crystal; space group; method; result
CdGeBi2; I-42d; MACE-MPA-0 (machine-learned potential); volume of the unit cell (16 atoms) 570.5 Å³
BaZrIr6Si4; P6/mmm; DFT (PBEsol); conventional cell volume (12 atoms) 195.5 Å³
columbite titania; -; DFT (PBE); "unit-cell volume 126.0 Å³; number of formula units Z 4"
Ca6SnGe2; Immm; r2SCAN meta-GGA; "cell volume 1072 Å³; number of atoms in the cell 36"
potassium hexahydridosilicate; Fm-3m; BLYP; "unit cell volume (36 atoms) 507.5 Å³; volume per atom 14.10 Å³"
tellurium trioxide; Cmcm; r2SCAN meta-GGA; "conventional cell volume (Z = 12) 637.0 Å³; volume per atom 13.27 Å³"
HfZrTiN3; I4mm; PET-OMAD-S (machine-learned potential); "unit cell volume 131.1 Å³; number of atoms in the cell 12; volume per atom 10.93 Å³"
Al2PAs; P3m1; PET-OMAD-S (machine-learned potential); "unit cell volume 86.55 Å³; number of formula units Z 1"